r2SCAN+U predicts that tetragonal CoZnMg₁₄O₁₆ (P4/mmm) has a specific heat cv at 298 K of 0.828 J/(g K).
DFT (r2SCAN) gives orthorhombic Mo₂ZrO₈ (Pmn2₁) a specific heat cv at 298 K of 0.496 J/(g K).
r2SCAN+U gives orthorhombic ZrFe₂O₅ (Cmcm) a specific heat cv at 298 K of 0.542 J/(g K).
DFT (r2SCAN) gives Cs2Zn3O4 (Ibam) a specific heat cv at 298 K of 0.370 J/(g K).